First-principles data

orthorhombic N1 Ti3 Zn1 (Cmcm) / r2SCAN+rVV10 / adhesion energy per unit area on Zn(0001) calculated with r2SCAN+rVV10: 2.58 J/m² / ratio of work of adhesion to work of cohesion for the interface with Zn(0001) (DFT, r2SCAN+rVV10): 2.165